[r²SCAN] ScMgZrIr (F-43m, No. 216): shortest Mg–Zr bond length = 2.90 Å, shortest Sc–Ir bond length = 2.90 Å, shortest Sc–Mg bond length = 2.90 Å
[r²SCAN] GdAgGe (P-62m, No. 189): shortest Ag–Ge bond length = 2.75 Å, shortest Gd–Ge bond length = 2.99 Å
[r²SCAN+rVV10] Cs4Au2BiSb (Amm2): shortest Au–Sb bond length = 2.65 Å, shortest Au–Bi bond length = 2.74 Å, shortest Cs–Au bond length = 3.64 Å
[r²SCAN] LuY3O6 (C2, No. 5): shortest Lu–O bond length = 2.20 Å, shortest Y–O bond length = 2.23 Å
[r²SCAN] SrCo2Al5 (Immm, No. 71): shortest Co–Al bond length = 2.25 Å, shortest Sr–Co bond length = 3.37 Å
[r²SCAN] Cs2SrCd2O4 (C2/m, No. 12): shortest Cd–O bond length = 2.10 Å, shortest Sr–O bond length = 2.57 Å, shortest Cs–O bond length = 2.92 Å
[r²SCAN] Mg8Pd2Au (Immm, No. 71): shortest Mg–Pd bond length = 2.77 Å, shortest Mg–Au bond length = 2.88 Å
[r²SCAN] Sc3RuGa2Al3 (P-62m, No. 189): shortest Ga–Al bond length = 2.60 Å, shortest Ru–Al bond length = 2.60 Å, shortest Sc–Ru bond length = 2.78 Å
[r²SCAN] Mg2Rh5P3 (Cmc2_1, No. 36): shortest Rh–P bond length = 2.24 Å, shortest Mg–P bond length = 2.53 Å, shortest Mg–Rh bond length = 2.72 Å
[r²SCAN] NaAl(CN2)2 (Pbcn, No. 60): shortest C–N bond length = 1.20 Å, shortest Al–N bond length = 2.00 Å, shortest Na–N bond length = 2.42 Å
[r²SCAN+rVV10] Ra3As2S8 (P-3m1, No. 164): shortest As–S bond length = 2.14 Å, shortest Ra–S bond length = 3.13 Å
[r²SCAN] La2CoNi3 (R-3m, No. 166): first-neighbor distance r(Ni–Ni) = 2.58 Å, shortest Co–Ni bond length = 2.59 Å, shortest La–Co bond length = 3.03 Å
[r²SCAN] Sc3RuZn8 (P3m1, No. 156): first-neighbor distance r(Zn–Zn) = 2.47 Å, shortest Sc–Ru bond length = 2.67 Å, shortest Sc–Zn bond length = 2.84 Å
[r²SCAN] Ca2UPuP4 (P2/m, No. 10): shortest U–P bond length = 2.76 Å, shortest Pu–P bond length = 2.83 Å, shortest Ca–P bond length = 2.94 Å
[r²SCAN+U] CuGeO3 (copper metagermanate) (P-1, No. 2): shortest Ge–O bond length = 1.71 Å, shortest Cu–O bond length = 1.90 Å
[r²SCAN] Y4As3P (Cmmm): shortest Y–P bond length = 2.87 Å, shortest Y–As bond length = 2.89 Å